First-principles data

Crystal	Symmetry	Theory	Remark	HSE06 depth of the valence band maximum below the vacuum level [eV]	Depth of the HSE06 conduction band minimum below the vacuum level [eV]
weberite-type Dy₃TaO₇(011) slab	C222₁	HSE06, as a correction to r2SCAN	4f levels left out	7.24	2.13